Simulation summary

crystal, space group, system, functional, result
(011) ZnScInSe₃ surface, "Cmcm, no. 63", terminated by Zn over 2 Se, r2SCAN+rVV10, change in distance of the outermost Zn atoms from the slab midplane on relaxation -0.26 Å
(001) YPd₂B₂C surface, "I4/mmm, no. 139", terminated by half a plane of Pd over B, r²SCAN, change in distance of the outermost Pd atoms from the slab midplane on relaxation -0.28 Å
(110) Y₃ScAg₄ surface, "P4/mmm, no. 123", terminated by Y₃ScAg₄ over Y₃ScAg₄, r²SCAN, change in distance of the outermost Y atoms from the slab midplane on relaxation 0.07 Å; change in distance of the outermost Sc atoms from the slab midplane on relaxation -0.20 Å; change in distance of the outermost Ag atoms from the slab midplane on relaxation -0.21 Å
(010) Y₂CuFeO₆ surface, "P2₁/c, no. 14", terminated by 2 O over Y, r2SCAN+U, change in distance of the outermost O atoms from the slab midplane on relaxation -0.21 Å
(001) FeMo₂S₄ surface, "C2/c, no. 15", terminated by half a plane of Fe over S, r²SCAN, change in distance of the outermost Fe atoms from the slab midplane on relaxation -0.51 Å
(101) Pt₂Si surface, "I4/mmm, no. 139", terminated by Pt over Si, r²SCAN, change in distance of the outermost Pt atoms from the slab midplane on relaxation -0.25 Å
(001) CaCrP₂O₇ surface, "P1̄, no. 2", terminated by O over O, r2SCAN+U, change in distance of the outermost O atoms from the slab midplane on relaxation -0.15 Å
(001) TaNb₁₁ surface, "Immm, no. 71", terminated by 4 Nb over TaNb₃, r²SCAN, change in distance of the outermost Nb atoms from the slab midplane on relaxation -0.18 Å
(110) anti-Ruddlesden-Popper Sr₄P₂O surface, "I4/mmm, no. 139", terminated by half a plane of Sr over Sr₂P₂O, r2SCAN+rVV10, change in distance of the outermost Sr atoms from the slab midplane on relaxation -0.31 Å
SrIn3, P63/mmc, "(0001) surface, ending in SrIn3 over SrIn3", r²SCAN, change in distance of the outermost Sr atoms from the slab midplane on relaxation -0.06 Å; change in distance of the outermost In atoms from the slab midplane on relaxation -0.07 Å
C12H6KN4O2S, P21/m, "(001) surface, ending in H over H and C", r2SCAN+rVV10, change in distance of the outermost H atoms from the slab midplane on relaxation -0.05 Å
CuCd2(PO4)2, P-1, "(011) surface, ending in Cd over O", r²SCAN, change in distance of the outermost Cd atoms from the slab midplane on relaxation -0.61 Å
(010) CsTmZnTe₃ surface, "Cmcm, no. 63", terminated by Cs over 2 Te, r2SCAN+rVV10, change in distance of the outermost Cs atoms from the slab midplane on relaxation -0.37 Å
(201̄) TaNi₂Te₃ surface, "P2₁/m, no. 11", "terminated by Te over Te, Ni, TaTe and Ni", r2SCAN+rVV10, change in distance of the outermost Te atoms from the slab midplane on relaxation -0.09 Å
(100) K₂CuF₄ surface, "Cmce, no. 64", terminated by F over K, r²SCAN, change in distance of the outermost F atoms from the slab midplane on relaxation -0.01 Å
(100) Ir₂S₃ surface, "Pbcn, no. 60", terminated by S over Ir, r²SCAN, change in distance of the outermost S atoms from the slab midplane on relaxation 0.00 Å
(101̄1) YAl₂Si₂ surface, "P3̄m1, no. 164", terminated by Al over Si, r²SCAN, change in distance of the outermost Al atoms from the slab midplane on relaxation -0.42 Å
(100) ScIrGe surface, "Pnma, no. 62", terminated by Sc over Ir, r²SCAN, change in distance of the outermost Sc atoms from the slab midplane on relaxation -0.31 Å
(110) Sc₄O₅ surface, "I4/m, no. 87", terminated by half a plane of O over Sc and O, r²SCAN, change in distance of the outermost O atoms from the slab midplane on relaxation -0.19 Å
(110) Li₂O surface, "Fm3̄m, no. 225", terminated by Li₂O over Li₂O, r²SCAN, change in distance of the outermost Li atoms from the slab midplane on relaxation -0.03 Å; change in distance of the outermost O atoms from the slab midplane on relaxation -0.10 Å
(101̄1) 2H delafossite AgCoO₂ surface, -, terminated by half a plane of Co over O, r2SCAN+U, change in distance of the outermost Co atoms from the slab midplane on relaxation -0.33 Å
(100) SrTiVO₅ surface, "C2/c, no. 15", terminated by O over O and SrTiVO, r²SCAN, change in distance of the outermost O atoms from the slab midplane on relaxation -0.14 Å
(101̄0) Ho₃CuSiS₇ surface, "P6₃, no. 173", terminated by S over S and Ho, r²SCAN, change in distance of the outermost S atoms from the slab midplane on relaxation -0.01 Å
Mg3Au2Sn, P4/mmm, "(001) surface, ending in half a plane of Sn over Mg", r²SCAN, change in distance of the outermost Sn atoms from the slab midplane on relaxation -0.32 Å